Calculated properties

According to r2SCAN with spin–orbit coupling, SmCuPb in P63mc (remark: The undoped crystal's own electrons and holes change the coefficient by 10 μV/K or more up to 10²⁰ per cm³ at 300 K, up to 10²⁰ at 600 K and up to 10²¹ at 900 K, and the second set's often at heavier doping and lower temperature too. Those values, of which some even have their sign reversed, hang on the overlap, and on giving electrons and holes the same relaxation time. r2SCAN can close a real gap. In the DFT code and without spin-orbit coupling, HSE06 gives these bands no gap) has a thermoelectric power of the undoped crystal parallel to the a axis at 300 K of -18 uV/K, a thermoelectric power of the undoped crystal parallel to the a axis at 600 K of -27 uV/K, a thermoelectric power of the undoped crystal parallel to the a axis at 900 K of -30 uV/K, an intrinsic c-axis thermopower at 300 K of -33 uV/K, an intrinsic c-axis thermopower at 600 K of -55 uV/K and an intrinsic c-axis thermopower at 900 K of -61 uV/K.
At the r2SCAN with spin–orbit coupling level, Pb6S5 in C2/m (remark: The undoped crystal's own electrons and holes change the coefficient by 10 μV/K or more up to 10²⁰ per cm³ at 300 K, up to 10²⁰ at 600 K and up to 10²¹ at 900 K, and the second set's often at heavier doping and lower temperature too. Those values, of which some even have their sign reversed, hang on the overlap, and on giving electrons and holes the same relaxation time. r2SCAN can close a real gap. HSE06 gives these bands no gap) shows a Seebeck coefficient α (undoped, direction of maximum σ, T = 300 K) of 43 uV/K, a Seebeck coefficient α (undoped, direction of maximum σ, T = 600 K) of 79 uV/K, a Seebeck coefficient α (undoped, direction of maximum σ, T = 900 K) of 89 uV/K, an intrinsic Seebeck coefficient along the second most conductive axis at 300 K of -46 uV/K, an intrinsic Seebeck coefficient along the second most conductive axis at 600 K of -71 uV/K and an intrinsic Seebeck coefficient along the second most conductive axis at 900 K of -77 uV/K.
According to HSE06 with spin–orbit coupling, MgHgSn2P4 in I-4 has a thermoelectric power of the undoped crystal parallel to the a axis at 900 K of -471 uV/K and an intrinsic c-axis thermopower at 900 K of -409 uV/K.
At the HSE06 with spin–orbit coupling level, Sr2SnSbP in P21/m shows a Seebeck coefficient α (undoped, direction of maximum σ, T = 600 K) of -592 uV/K, a Seebeck coefficient α (undoped, direction of maximum σ, T = 900 K) of -413 uV/K, an intrinsic Seebeck coefficient along the second most conductive axis at 600 K of -418 uV/K, an intrinsic Seebeck coefficient along the second most conductive axis at 900 K of -266 uV/K, an undoped Seebeck coefficient along the third-best conducting direction at 600 K of -326 uV/K and an undoped Seebeck coefficient along the third-best conducting direction at 900 K of -249 uV/K.
According to HSE06 with spin–orbit coupling, Ag2BeSnSe4 in I-4 has a S_undoped(900 K) of -539 uV/K.
According to r2SCAN with spin–orbit coupling, SrCaZnP2 in Cmc21 (remark: The undoped crystal's own electrons and holes change the coefficient by 10 μV/K or more up to 10¹⁸ per cm³ at 600 K and up to 10¹⁹ at 900 K, and the second set's often at heavier doping and lower temperature too. Those values hang on the gap, and on giving electrons and holes the same relaxation time. r2SCAN usually makes a gap too narrow. HSE06 gives these bands a gap of 0.99 eV) has a thermoelectric power of the undoped crystal parallel to the a axis at 300 K of 426 uV/K, a thermoelectric power of the undoped crystal parallel to the a axis at 600 K of 217 uV/K, a thermoelectric power of the undoped crystal parallel to the a axis at 900 K of 147 uV/K, an undoped b-axis Seebeck coefficient at 300 K of 757 uV/K, an undoped b-axis Seebeck coefficient at 600 K of 403 uV/K and an undoped b-axis Seebeck coefficient at 900 K of 268 uV/K.
According to r2SCAN with spin–orbit coupling, Ba2GeAs2 in P21/c (remark: The undoped crystal's own electrons and holes change the coefficient by 10 μV/K or more up to 10¹⁸ per cm³ at 600 K and up to 10¹⁹ at 900 K, and the second set's often at heavier doping and lower temperature too. Those values, of which some even have their sign reversed, hang on the gap, and on giving electrons and holes the same relaxation time. r2SCAN usually makes a gap too narrow. HSE06 gives these bands a gap of 0.91 eV) has a Seebeck coefficient α (undoped, direction of maximum σ, T = 600 K) of -429 uV/K, a Seebeck coefficient α (undoped, direction of maximum σ, T = 900 K) of -287 uV/K, an intrinsic Seebeck coefficient along the second most conductive axis at 600 K of -455 uV/K, an intrinsic Seebeck coefficient along the second most conductive axis at 900 K of -404 uV/K, an undoped Seebeck coefficient along the third-best conducting direction at 600 K of 519 uV/K and an undoped Seebeck coefficient along the third-best conducting direction at 900 K of 351 uV/K.
At the r2SCAN with spin–orbit coupling level, BaSr3Bi2O in I4mm (remark: The undoped crystal's own electrons and holes change the coefficient by 10 μV/K or more up to 10¹⁹ per cm³ at 900 K, and the second set's often at heavier doping and lower temperature too. Those values hang on the gap, and on giving electrons and holes the same relaxation time. r2SCAN usually makes a gap too narrow. HSE06 gives these bands a gap of 0.68 eV) shows a thermoelectric power of the undoped crystal parallel to the a axis at 300 K of 85 uV/K, a thermoelectric power of the undoped crystal parallel to the a axis at 600 K of 40 uV/K, a thermoelectric power of the undoped crystal parallel to the a axis at 900 K of 14 uV/K, an intrinsic c-axis thermopower at 300 K of -782 uV/K, an intrinsic c-axis thermopower at 600 K of -494 uV/K and an intrinsic c-axis thermopower at 900 K of -302 uV/K.
According to HSE06 with spin–orbit coupling, BiSbTe in Pnma has a S_undoped(300 K) of -17 uV/K, a S_undoped(600 K) of -20 uV/K and a S_undoped(900 K) of -36 uV/K.
At the r2SCAN with spin–orbit coupling level, LiSrSb in Pnma (remark: The undoped crystal's own electrons and holes change the coefficient by 10 μV/K or more up to 10¹⁸ per cm³ at 900 K, and the second set's often at heavier doping and lower temperature too. Those values hang on the gap, and on giving electrons and holes the same relaxation time. r2SCAN usually makes a gap too narrow. HSE06 gives these bands a gap of 1.01 eV) shows a S_undoped(600 K) of 56 uV/K and a S_undoped(900 K) of 16 uV/K.
According to r2SCAN with spin–orbit coupling, calcium titanium sulfide (CaTiS3) in Pnma (remark: The undoped crystal's own electrons and holes change the coefficient by 10 μV/K or more up to 10¹⁸ per cm³ at 600 K and up to 10¹⁹ at 900 K, and the second set's often at heavier doping and lower temperature too. Those values, of which some even have their sign reversed, hang on the gap, and on giving electrons and holes the same relaxation time. r2SCAN usually makes a gap too narrow. HSE06 gives these bands a gap of 1.00 eV) has a thermoelectric power of the undoped crystal parallel to the a axis at 300 K of -127 uV/K, a thermoelectric power of the undoped crystal parallel to the a axis at 600 K of -142 uV/K, a thermoelectric power of the undoped crystal parallel to the a axis at 900 K of -136 uV/K, an undoped b-axis Seebeck coefficient at 300 K of 45 uV/K, an undoped b-axis Seebeck coefficient at 600 K of -36 uV/K and an undoped b-axis Seebeck coefficient at 900 K of -71 uV/K.
At the r2SCAN with spin–orbit coupling level, CaAu2O4 in I41/a shows a thermoelectric power of the undoped crystal parallel to the a axis at 900 K of -574 uV/K and an intrinsic c-axis thermopower at 900 K of -194 uV/K.
At the HSE06 with spin–orbit coupling level, TlGaSe2 in I4/mcm shows a S_undoped(600 K) of -116 uV/K and a S_undoped(900 K) of -102 uV/K.
At the r2SCAN with spin–orbit coupling level, SnGe3Te4 in Pmn21 (remark: The undoped crystal's own electrons and holes change the coefficient by 10 μV/K or more up to 10¹⁸ per cm³ at 600 K and up to 10¹⁹ at 900 K, and the second set's often at heavier doping and lower temperature too. Those values hang on the gap, and on giving electrons and holes the same relaxation time. r2SCAN usually makes a gap too narrow. HSE06 gives these bands a gap of 0.64 eV) shows a thermoelectric power of the undoped crystal parallel to the a axis at 300 K of 295 uV/K, a thermoelectric power of the undoped crystal parallel to the a axis at 600 K of 210 uV/K, a thermoelectric power of the undoped crystal parallel to the a axis at 900 K of 149 uV/K, an undoped b-axis Seebeck coefficient at 300 K of 426 uV/K, an undoped b-axis Seebeck coefficient at 600 K of 218 uV/K and an undoped b-axis Seebeck coefficient at 900 K of 111 uV/K.
According to r2SCAN with spin–orbit coupling, Bi2OSe2 in P4/nmm (remark: The undoped crystal's own electrons and holes change the coefficient by 10 μV/K or more up to 10¹⁹ per cm³ at 600 K and up to 10²⁰ at 900 K, and the second set's often at heavier doping and lower temperature too. Those values, of which some even have their sign reversed, hang on the gap, and on giving electrons and holes the same relaxation time. r2SCAN usually makes a gap too narrow. HSE06 gives these bands a gap of 0.48 eV) has a S_undoped(300 K) of -191 uV/K, a S_undoped(600 K) of -118 uV/K and a S_undoped(900 K) of -89 uV/K.
According to HSE06 with spin–orbit coupling, thallium bismuth ditelluride (TlBiTe2) in R-3m has a thermoelectric power of the undoped crystal parallel to the a axis at 300 K of 36 uV/K, a thermoelectric power of the undoped crystal parallel to the a axis at 600 K of 10 uV/K, a thermoelectric power of the undoped crystal parallel to the a axis at 900 K of -2 uV/K, an intrinsic c-axis thermopower at 300 K of 119 uV/K, an intrinsic c-axis thermopower at 600 K of 11 uV/K and an intrinsic c-axis thermopower at 900 K of -6 uV/K.
At the r2SCAN with spin–orbit coupling level, Sr2TeS in R-3m shows a S_undoped(900 K) of -435 uV/K.
At the r2SCAN with spin–orbit coupling level, AuGeP in C2 (remark: The undoped crystal's own electrons and holes change the coefficient by 10 μV/K or more up to 10¹⁸ per cm³ at 600 K and up to 10¹⁹ at 900 K, and the second set's often at heavier doping and lower temperature too. Those values hang on the gap, and on giving electrons and holes the same relaxation time. r2SCAN usually makes a gap too narrow. HSE06 gives these bands a gap of 0.57 eV) shows an undoped Seebeck coefficient along the third-best conducting direction at 300 K of 402 uV/K, an undoped Seebeck coefficient along the third-best conducting direction at 600 K of 347 uV/K and an undoped Seebeck coefficient along the third-best conducting direction at 900 K of 246 uV/K.
According to HSE06 with spin–orbit coupling, SrCaP2 in P-62m has a thermoelectric power of the undoped crystal parallel to the a axis at 600 K of 579 uV/K, a thermoelectric power of the undoped crystal parallel to the a axis at 900 K of 446 uV/K, an intrinsic c-axis thermopower at 600 K of -554 uV/K and an intrinsic c-axis thermopower at 900 K of -414 uV/K.
According to r2SCAN with spin–orbit coupling, HgSnS in P21/m (remark: The undoped crystal's own electrons and holes change the coefficient by 10 μV/K or more up to 10²⁰ per cm³ at 300 K, up to 10²⁰ at 600 K and up to 10²⁰ at 900 K, and the second set's often at heavier doping and lower temperature too. Those values hang on the overlap, and on giving electrons and holes the same relaxation time. r2SCAN can close a real gap. HSE06 gives these bands no gap) has an undoped Seebeck coefficient along the third-best conducting direction at 300 K of -41 uV/K, an undoped Seebeck coefficient along the third-best conducting direction at 600 K of -62 uV/K and an undoped Seebeck coefficient along the third-best conducting direction at 900 K of -68 uV/K.
According to r2SCAN with spin–orbit coupling, CuNb3O8 in P21/c (remark: The undoped crystal's own electrons and holes change the coefficient by 10 μV/K or more up to 10¹⁹ per cm³ at 600 K and up to 10²⁰ at 900 K, and the second set's often at heavier doping and lower temperature too. Those values, of which some even have their sign reversed, hang on the gap, and on giving electrons and holes the same relaxation time. r2SCAN usually makes a gap too narrow. HSE06 gives these bands a gap of 1.76 eV; The holes are so heavy that they may hop rather than move in bands, which the calculation assumes) has a Seebeck coefficient α (undoped, direction of maximum σ, T = 600 K) of -251 uV/K, a Seebeck coefficient α (undoped, direction of maximum σ, T = 900 K) of -220 uV/K, an intrinsic Seebeck coefficient along the second most conductive axis at 600 K of 253 uV/K and an intrinsic Seebeck coefficient along the second most conductive axis at 900 K of 106 uV/K.
According to r2SCAN with spin–orbit coupling, RuPS in P21/c (remark: The undoped crystal's own electrons and holes change the coefficient by 10 μV/K or more up to 10¹⁸ per cm³ at 600 K and up to 10¹⁹ at 900 K, and the second set's often at heavier doping and lower temperature too. Those values hang on the gap, and on giving electrons and holes the same relaxation time. r2SCAN usually makes a gap too narrow. HSE06 gives these bands a gap of 1.23 eV) has a Seebeck coefficient α (undoped, direction of maximum σ, T = 600 K) of 187 uV/K, a Seebeck coefficient α (undoped, direction of maximum σ, T = 900 K) of 46 uV/K, an intrinsic Seebeck coefficient along the second most conductive axis at 600 K of 331 uV/K, an intrinsic Seebeck coefficient along the second most conductive axis at 900 K of 338 uV/K, an undoped Seebeck coefficient along the third-best conducting direction at 600 K of -234 uV/K and an undoped Seebeck coefficient along the third-best conducting direction at 900 K of -121 uV/K.
At the HSE06 with spin–orbit coupling level, K2GeAs2 in Ibam shows a S_undoped(900 K) of -186 uV/K.
According to r2SCAN with spin–orbit coupling, AgBiOS in P4/nmm (remark: The undoped crystal's own electrons and holes change the coefficient by 10 μV/K or more up to 10¹⁸ per cm³ at 600 K and up to 10¹⁹ at 900 K, and the second set's often at heavier doping and lower temperature too. Those values, of which some even have their sign reversed, hang on the gap, and on giving electrons and holes the same relaxation time. r2SCAN usually makes a gap too narrow. HSE06 gives these bands a gap of 1.12 eV) has a thermoelectric power of the undoped crystal parallel to the a axis at 600 K of -177 uV/K, a thermoelectric power of the undoped crystal parallel to the a axis at 900 K of -150 uV/K, an intrinsic c-axis thermopower at 600 K of -308 uV/K and an intrinsic c-axis thermopower at 900 K of -212 uV/K.
At the r2SCAN with spin–orbit coupling level, chalcopyrite copper thiogallate in I-42d shows a S_undoped(900 K) of -489 uV/K.
According to HSE06 with spin–orbit coupling, K2CdPb in Cmcm has an intrinsic c-axis thermopower at 300 K of -259 uV/K, an intrinsic c-axis thermopower at 600 K of -232 uV/K and an intrinsic c-axis thermopower at 900 K of -218 uV/K.
According to HSE06 with spin–orbit coupling, Sb2TeS2 in R-3m has a thermoelectric power of the undoped crystal parallel to the a axis at 600 K of -502 uV/K, a thermoelectric power of the undoped crystal parallel to the a axis at 900 K of -315 uV/K, an intrinsic c-axis thermopower at 600 K of 318 uV/K and an intrinsic c-axis thermopower at 900 K of 212 uV/K.
At the HSE06 with spin–orbit coupling level, Hg3BeS4 in I-42m shows a thermoelectric power of the undoped crystal parallel to the a axis at 900 K of -545 uV/K and an intrinsic c-axis thermopower at 900 K of -464 uV/K.
At the r2SCAN with spin–orbit coupling level, Cu2ZnSiSe3S in Cm (remark: The undoped crystal's own electrons and holes change the coefficient by 10 μV/K or more up to 10¹⁸ per cm³ at 900 K, and the second set's often at heavier doping and lower temperature too. Those values hang on the gap, and on giving electrons and holes the same relaxation time. r2SCAN usually makes a gap too narrow. HSE06 gives these bands a gap of 1.75 eV) shows a Seebeck coefficient α (undoped, direction of maximum σ, T = 600 K) of -503 uV/K, a Seebeck coefficient α (undoped, direction of maximum σ, T = 900 K) of -351 uV/K, an intrinsic Seebeck coefficient along the second most conductive axis at 600 K of -636 uV/K, an intrinsic Seebeck coefficient along the second most conductive axis at 900 K of -415 uV/K, an undoped Seebeck coefficient along the third-best conducting direction at 600 K of -557 uV/K and an undoped Seebeck coefficient along the third-best conducting direction at 900 K of -394 uV/K.
According to HSE06 with spin–orbit coupling, MgHgSe2 in Pmn21 has a thermoelectric power of the undoped crystal parallel to the a axis at 900 K of -207 uV/K, an undoped b-axis Seebeck coefficient at 900 K of -759 uV/K and an intrinsic c-axis thermopower at 900 K of -557 uV/K.
At the r2SCAN with spin–orbit coupling level, NaAuO2 in Cmcm shows a thermoelectric power of the undoped crystal parallel to the a axis at 900 K of 104 uV/K, an undoped b-axis Seebeck coefficient at 900 K of -824 uV/K and an intrinsic c-axis thermopower at 900 K of -415 uV/K.
At the r2SCAN with spin–orbit coupling level, La2Ru3Ge5 in Ibam (remark: The undoped crystal's own electrons and holes change the coefficient by 10 μV/K or more up to 10²¹ per cm³ at 300 K, up to 10²¹ at 600 K and up to 10²¹ at 900 K, and the second set's often at heavier doping and lower temperature too. Those values hang on the overlap, and on giving electrons and holes the same relaxation time. HSE06 gives these bands no gap) shows an intrinsic c-axis thermopower at 300 K of 15 uV/K, an intrinsic c-axis thermopower at 600 K of -3 uV/K and an intrinsic c-axis thermopower at 900 K of -9 uV/K.